Formula, Symmetry, Theory, Result
Ba-Mg-Pd-Zn compound BaMgPd2Zn2, P-3m1, r2SCAN-L, conventional cell volume (6 atoms) 129.5 Å³
potassium gold fluoride KAuF2, I4_1/amd, DFT (r2SCAN), unit cell volume 315.4 Å³; number of atoms in the cell 16; volume per atom 19.71 Å³
magnesium zinc sulfide MgZn3S4, P3m1, DFT (PBEsol), volume of the unit cell 160.2 Å³; number of atoms in the cell 8
platinum cobalt silicide PtCoSi2, Pmc2_1, DFT (PBE), volume of the conventional unit cell (Z = 2) 107.7 Å³
Bi1 Ga1 Sb2 Te6, P1, rVV10, unit cell volume 343.0 Å³; number of formula units Z 1
lanthanum lead niobium oxide LaPb2NbO6, Amm2, MACE-MPA-0 (machine-learned potential), conventional cell volume 373.1 Å³; number of atoms in the cell 20
Ni, Im-3m, SCAN, volume of the unit cell (2 atoms) 20.88 Å³; volume per atom 10.44 Å³
Hf-Zn-Pb compound Hf4ZnPb2, Cmmm, r2SCAN+rVV10, unit cell volume 320.9 Å³; number of formula units Z 2
HfTaAsP, P-6m2, MACE-MPA-0 (machine-learned potential), volume of the conventional unit cell (8 atoms) 142.7 Å³
O8 Te3 Zn2, C2/c, HSE06+D3, unit cell volume 741.5 Å³; number of formula units Z 4
lutetium zirconium iron germanide LuZrFeGe2, C2/m, r2SCAN+rVV10, cell volume 347.0 Å³; number of formula units Z 4
C2 Ge2 Pb1 Si3, Cmm2, PET-MAD-S 1.6 (machine-learned potential), cell volume (Z = 2) 272.2 Å³
Co2RhNi, Cmmm, DFT (PBEsol), cell volume 90.70 Å³; number of formula units Z 2
L21 Cu2NiSn, -, optB88-vdW, unit cell volume 224.9 Å³; number of formula units Z 4
Cu1 Lu1 O1 Se1, P4/nmm, r2SCAN+rVV10, cell volume V 124.9 Å³; number of atoms in the cell 8
strontium calcium ruthenium oxide SrCaRu2O6, I-42m, DFT (r2SCAN), unit cell volume 236.8 Å³; number of formula units Z 2
MnFeCo3Ni3, P-4m2, SevenNet-l3i5 (machine-learned potential), volume of the conventional unit cell (Z = 1) 88.05 Å³
W-Co compound WCo2, C2/m, hybrid DFT (HSE06), volume of the unit cell 140.6 Å³; number of atoms in the cell 12; volume per atom 11.71 Å³
Ti-Ir-Cu compound TiIrCu4, F-43m, DFT-LDA, volume of the conventional unit cell 287.0 Å³; number of atoms in the cell 24
aluminum zirconium oxide Al2ZrO5, Cmcm, SevenNet-0 (machine-learned potential), unit cell volume (Z = 4) 369.8 Å³
Cs-Rb-Ag-Bi compound CsRbAgBi, P2_1/m, SCAN, unit cell volume 332.2 Å³; number of atoms in the cell 8
Sc4IrNi2Zn, R-3m, MACE-MPA-0 (machine-learned potential), "conventional cell volume (hexagonal axes, Z = 3) 405.8 Å³; volume per atom 16.91 Å³"
Au-Ga compound Au3Ga2, P-3m1, r2SCAN-L, volume of the unit cell (Z = 1) 96.72 Å³
Sc-Pt-Pd-In compound ScPtPdIn, F-43m, DFT-LDA, conventional cell volume 265.5 Å³; number of atoms in the cell 16; volume per atom 16.59 Å³